Calculated properties

Crystal	Space group	Functional	Result
LiMg	Fd-3m	r²SCAN	energy relative to the most stable decomposition products 23 meV atom⁻¹; DOS at the Fermi level 0.34 per eV per atom
BeO8SiV2	P-4	r²SCAN	energy relative to the most stable decomposition products 30 meV atom⁻¹
Fe2V2O5F3	Pm	r2SCAN+U	energy relative to the most stable decomposition products 27 meV atom⁻¹
CrMo2O6	P42/mnm	GGA-PBE	energy relative to the most stable decomposition products 19 meV atom⁻¹
LiBC2	Cmcm	r²SCAN	energy relative to the most stable decomposition products 55 meV atom⁻¹; cohesive energy 6.03 eV atom⁻¹
La2PdSe4	I4/mmm	r2SCAN+rVV10	energy relative to the most stable decomposition products 59 meV atom⁻¹; cohesive energy 5.12 eV atom⁻¹
B3BeKN4	P-6m2	r²SCAN	energy relative to the most stable decomposition products 5 meV atom⁻¹
KMgInAs2	I-4m2	HSEsol	energy relative to the most stable decomposition products 18 meV atom⁻¹
Si2O3Br2	C2	rev-vdW-DF2	energy relative to the most stable decomposition products 40 meV atom⁻¹
BrCaI	C2/m	r2SCAN+rVV10	energy relative to the most stable decomposition products 22 meV atom⁻¹
AsFeMnO6	P-42_1m	r2SCAN+U	energy relative to the most stable decomposition products 24 meV atom⁻¹
CoF6Ni	R-3	r2SCAN+U	energy relative to the most stable decomposition products 28 meV atom⁻¹
HfNW2	I4/mmm	r²SCAN	energy relative to the most stable decomposition products 11 meV atom⁻¹; DOS at the Fermi level 0.38 per eV per atom
CuF8V	C2/m	r2SCAN+U	energy relative to the most stable decomposition products 15 meV atom⁻¹
chalcopyrite CuFeS2	-	r²SCAN	energy relative to the most stable decomposition products -82 meV atom⁻¹
Cr2H5P4Rb9	C2/m	r2SCAN+rVV10	energy relative to the most stable decomposition products 48 meV atom⁻¹